Simulation summary

Crystal; Space group; Method; Density-of-states mass of conduction electrons [m_e]; 300 K effective density of conduction-band states N_C [cm^-3]; Energy separation to the next conduction band [eV]; m_h* [m_e]; Valence-band density-of-states effective mass [m_e]; N_v at 300 K [cm^-3]
Rb3TbSb2Te6; C2/m; r2SCAN+rVV10; 0.79; 1.8e+19; 0.34; 0.66; 3.8; 1.9e+20